L12 ErPt3
functional: DFT (r2SCAN)
first-neighbor distance r(Er–Pt): 2.88 Å

Eu1 O6 Rb3 Sb2 in P-3m1
functional: DFT (r2SCAN)
first-neighbor distance r(Sb–O): 1.93 Å
first-neighbor distance r(Eu–O): 2.33 Å
first-neighbor distance r(Rb–O): 3.01 Å

Bi5 O12 Os2 in C2/m
functional: DFT (r2SCAN)
first-neighbor distance r(Os–O): 1.98 Å
first-neighbor distance r(Bi–O): 2.22 Å

Ag1 Ge1 Sr2 in Fm-3m
functional: DFT (r2SCAN)
first-neighbor distance r(Sr–Ag): 3.33 Å
first-neighbor distance r(Sr–Ge): 3.33 Å

K3Na2LiI6 in C2/m
functional: r2SCAN+rVV10
first-neighbor distance r(Li–I): 3.12 Å
first-neighbor distance r(Na–I): 3.22 Å
first-neighbor distance r(K–I): 3.43 Å

Fe1 K1 Mn3 O8 in Cm
functional: r2SCAN+U
first-neighbor distance r(Mn–O): 1.81 Å
first-neighbor distance r(Fe–O): 1.96 Å
first-neighbor distance r(K–O): 2.84 Å

B14 Na1 Sc1 in Imma
functional: DFT (r2SCAN)
shortest B–B bond length: 1.75 Å
first-neighbor distance r(Sc–B): 2.24 Å
first-neighbor distance r(Na–B): 2.51 Å

Al1 Si3 Sr3 in C2/m
functional: DFT (r2SCAN)
shortest Si–Si bond length: 2.48 Å
first-neighbor distance r(Al–Si): 2.52 Å
first-neighbor distance r(Sr–Si): 3.01 Å
first-neighbor distance r(Sr–Al): 3.29 Å

Ni1 O3 V1 in P-1
functional: r2SCAN+U
first-neighbor distance r(V–O): 1.78 Å
first-neighbor distance r(Ni–O): 2.01 Å

Hf1 Na2 S6 Y2 in C2/m
functional: DFT (r2SCAN)
first-neighbor distance r(Hf–S): 2.56 Å
first-neighbor distance r(Y–S): 2.72 Å
first-neighbor distance r(Na–S): 2.88 Å

Mn1 Mo8 in I4/mmm
functional: DFT (r2SCAN)
shortest Mo–Mo bond length: 2.70 Å
first-neighbor distance r(Mo–Mn): 2.73 Å

Cu4 Fr2 Gd4 S9 in C2/m
functional: DFT (r2SCAN)
first-neighbor distance r(Cu–S): 2.24 Å
first-neighbor distance r(Gd–S): 2.73 Å
first-neighbor distance r(Fr–S): 3.42 Å

As3 Gd1 Y2 in P-3m1
functional: DFT (r2SCAN)
first-neighbor distance r(Y–As): 2.92 Å
first-neighbor distance r(Gd–As): 2.93 Å

Rb4CePa3O12 in Im-3m
functional: DFT (r2SCAN)
first-neighbor distance r(Pa–O): 2.13 Å
first-neighbor distance r(Ce–O): 2.26 Å
first-neighbor distance r(Rb–O): 3.10 Å

Ga4 Ir1 Mg1 in C2/m
functional: DFT (r2SCAN)
first-neighbor distance r(Ir–Ga): 2.52 Å
first-neighbor distance r(Mg–Ga): 2.67 Å

Au2 Ge2 La5 in Cmce
functional: DFT (r2SCAN)
shortest Ge–Ge bond length: 2.98 Å
first-neighbor distance r(La–Au): 3.16 Å

Pt1 Si1 in P4/nmm
functional: DFT (r2SCAN)
first-neighbor distance r(Pt–Si): 2.41 Å

Pr1 Rb3 Se6 Sm2 in C2/m
functional: r2SCAN+rVV10
first-neighbor distance r(Sm–Se): 2.94 Å
first-neighbor distance r(Pr–Se): 2.99 Å
first-neighbor distance r(Rb–Se): 3.40 Å

NaSr3Be3(BO3)3F4 in R3m
functional: DFT (r2SCAN)
first-neighbor distance r(B–O): 1.37 Å
first-neighbor distance r(Be–O): 1.58 Å
first-neighbor distance r(Be–F): 1.67 Å
first-neighbor distance r(Na–F): 2.22 Å
first-neighbor distance r(Sr–F): 2.44 Å

Ag2HPO4 in P3112
functional: DFT (r2SCAN)
first-neighbor distance r(H–O): 1.19 Å
first-neighbor distance r(P–O): 1.54 Å
first-neighbor distance r(Ag–O): 2.22 Å

Na2 Pa2 Te5 in Cmce
functional: r2SCAN+rVV10
first-neighbor distance r(Pa–Te): 3.12 Å
first-neighbor distance r(Na–Te): 3.15 Å

Ge1 In3 Na3 O8 in R-3m
functional: DFT (r2SCAN)
first-neighbor distance r(Ge–O): 1.94 Å
first-neighbor distance r(In–O): 2.16 Å
first-neighbor distance r(Na–O): 2.40 Å

F10 Rb1 Sm3 in Fm-3m
functional: DFT (r2SCAN)
first-neighbor distance r(Sm–F): 2.27 Å
first-neighbor distance r(Rb–F): 2.86 Å

RbTlCuBr6 in P1
functional: r2SCAN+U+rVV10
first-neighbor distance r(Cu–Br): 2.44 Å
first-neighbor distance r(Tl–Br): 2.62 Å
first-neighbor distance r(Rb–Br): 3.34 Å

Ca2 Co1 F6 in P21/c
functional: r2SCAN+U
first-neighbor distance r(Co–F): 1.99 Å
first-neighbor distance r(Ca–F): 2.26 Å

Co3 Rh4 in I4/mmm
functional: DFT (r2SCAN)
shortest Co–Co bond length: 2.39 Å
first-neighbor distance r(Co–Rh): 2.56 Å

Ce5 Na1 Te8 in I-4
functional: r2SCAN+rVV10
first-neighbor distance r(Ce–Te): 3.20 Å
first-neighbor distance r(Na–Te): 3.21 Å

C6H2F4 in C2/c
functional: r2SCAN+rVV10
first-neighbor distance r(C–H): 1.08 Å
first-neighbor distance r(C–F): 1.33 Å

MnPd12Cu6 in R-3
functional: DFT (r2SCAN)
first-neighbor distance r(Pd–Cu): 2.65 Å
shortest Pd–Pd bond length: 2.66 Å
first-neighbor distance r(Mn–Pd): 2.73 Å

S3 Te1 Ti2 in Pm
functional: r2SCAN+rVV10
first-neighbor distance r(Ti–S): 2.39 Å
first-neighbor distance r(Ti–Te): 2.79 Å

Ba2 Mg1 O6 Rh1 in Fm-3m
functional: DFT (r2SCAN)
first-neighbor distance r(Rh–O): 1.94 Å
first-neighbor distance r(Mg–O): 2.10 Å
first-neighbor distance r(Ba–O): 2.85 Å

Ca1 In1 La2 N1 in P4/mmm
functional: r2SCAN+rVV10
first-neighbor distance r(Ca–N): 2.47 Å
first-neighbor distance r(La–N): 2.56 Å
first-neighbor distance r(La–In): 3.55 Å